First-principles data

Task: estimate the rMS-RPBEl result for BaPdPO6 (space group P312).
Answer: unit cell volume (9 atoms) 125.2 Å³

Task: estimate the r2SCAN+D3(BJ) result for ordered AlTe0.5Se0.5 (space group P3m1).
Answer: unit cell volume (8 atoms) 223.4 Å³

Task: estimate the SevenNet-0 (machine-learned potential) result for HfV3Si4Ge4 (space group C222).
Answer: unit cell volume (24 atoms) 350.8 Å³

Q: What does r²SCAN give for IrRu3 (space group P63/mmc)?
A: The unit cell volume is 109.3 Å³ and the number of atoms in the cell is 8.

Task: estimate the r2SCAN+rVV10 result for ordered CsSe0.5S0.5 (space group Imm2).
Answer: unit cell volume (8 atoms) 355.4 Å³

Q: What does PET-OMAD-S (machine-learned potential) give for the Tl-Pb compound Tl3Pb (space group P63/mmc)?
A: The unit cell volume (Z = 2) is 231.4 Å³.

Task: estimate the PBEsol result for copper germanium selenide (space group P1).
Answer: unit cell volume (18 atoms) 379.4 Å³ and volume per atom 21.08 Å³

Task: estimate the HSE06 result for MgK2SiSe4 (space group I-42m).
Answer: unit cell volume 505.0 Å³, number of atoms in the cell 16 and volume per atom 31.56 Å³

Q: What does LDA give for the Ta-Ni-Rh-Zn compound TaNiRhZn (space group I-4m2)?
A: The unit cell volume (Z = 2) is 105.7 Å³ and the volume per atom is 13.22 Å³.

Q: What does PBEsol give for Sr3AlIn2 (space group P4/mmm)?
A: The unit cell volume is 186.7 Å³, the number of formula units Z is 1 and the volume per atom is 31.12 Å³.

Task: estimate the r2SCAN+rVV10 result for Rb2Sr2US6 (rubidium strontium uranium sulfide) (space group C2/m).
Answer: unit cell volume (22 atoms) 690.6 Å³

Task: estimate the N12 result for tin dioxide (space group P21) (remark: doubtful: this method may have relaxed the cell to another structure than the given one).
Answer: unit cell volume (12 atoms) 288.5 Å³